First-principles data

Formula	Symmetry	Method	Lowest zone-center optical phonon frequency (negative if imaginary) [cm⁻¹]	Direction-averaged CLTE at room temperature [ppm/K]	Thermodynamic Grüneisen parameter γ_th at room temperature	Isobaric heat capacity C_p at room temperature [J/(mol K)]	Entropy at 298.15 K [J/(mol K)]
MoRu2Si	P4/mmm	r²SCAN	142.4	7.616	2.380	93.44	110.80